crystal	space group	system	theory	remark	result
ScCu2O4	I41/a	-	MACE-MPA-0 (machine-learned potential)	without LO-TO splitting	highest Γ-point phonon frequency 571 cm^-1
Ba1 O8 Tc2	#12	-	r2SCAN	-	energy separation ΔE to the next valence band 0.00 eV
Hg1 Pd5 Se1	#123	-	HSE06	-	calculated bandgap 0.00 eV
BeZn5Te6	P3m1	-	r²SCANh	-	calculated bandgap 2.57 eV
amorphous Si–Y–O–N (25.1 at.% Si, 13.5 at.% Y, 42.9 at.% O and 18.4 at.% N)	-	-	r2SCAN	a learned potential made the glass	static dielectric constant ε_0 11.5
As1 I1 Li6 S5	#9	-	r2SCAN	-	compression modulus 28 GPa
As2 Be1 K4	#166	-	r²SCAN+rVV10	-	energy above hull (E_hull) 0.0 meV atom⁻¹; crystal binding energy relative to isolated atoms 2.51 eV atom⁻¹; density 2.22 g/cm³
Hf5Ni3	P4/mmm	-	HLE17	-	density of states within about 0.2 eV of the Fermi energy 1.045 states/eV per atom
Ca1 La1 Mn1 O6 Sn1	#1	-	r²SCAN+U and HSE06	signs depend on the cell's orientation	piezoelectric charge constant (d11) -1.1 pC/N; piezoelectric charge constant (d12) 1.5 pC/N; piezoelectric charge constant (d13) 0.5 pC/N; piezoelectric charge constant (d14) -0.2 pC/N; piezoelectric charge constant (d15) -1.4 pC/N; piezoelectric charge constant (d16) 0.1 pC/N
Y2MgAg5	I4/mmm	-	r2SCAN	-	compression modulus 76 GPa
Ca2Ni3CuGa4	P-4m2	-	r2SCAN	-	C11 147 GPa; C12 45.6 GPa; C13 87.8 GPa; C33 108 GPa; C44 23.8 GPa; C66 15.8 GPa
CoIr2	I4/mmm	-	r²SCAN + spin-orbit coupling	-	MAE density 12.2 MJ/m³; MCA energy 3.0 meV per magnetic atom
Mo1 Nb1 W2	-	thin film exposing the (010) face, ≈9-Å-thick layer with the outermost Mo substituted by Ta, indices in the ordered crystal's lattice basis	PBEsol	-	⟨d_NN⟩ 2.694 angstrom; height difference Δz between the highest and lowest atoms 6.766 angstrom; distance from a substituent to the closest unsubstituted atom of the slab 2.758 angstrom
Si0.0625Ge0.9375/Hg0.0625Zn0.9375S0.0625Se0.9375 on Ge(110)	-	-	HSE06 + spin-orbit coupling	-	hole barrier from Si0.0625Ge0.9375 into Hg0.0625Zn0.9375S0.0625Se0.9375 1.378 eV; calculated energy gap of Si0.0625Ge0.9375 0.740 eV; calculated energy gap of Hg0.0625Zn0.9375S0.0625Se0.9375 2.107 eV
Ag2Hf3OF12	R-3m	-	r2SCAN	-	electric field gradient (EFG) V_zz at hafnium nuclei -17.2 ×10²¹ V/m²; EFG asymmetry parameter η at the Hf site 0.64; magnitude of C_Q(Hf) 1404 MHz; highest ν_NQR(Hf) 288 MHz; electric field gradient (EFG) V_zz at oxygen nuclei -0.067 ×10²¹ V/m²; EFG asymmetry parameter η at the O site 0.00
Si3C	Cmcm	(001) surface, 6.6 Å film	r2SCAN	-	work function Φ 4.87 eV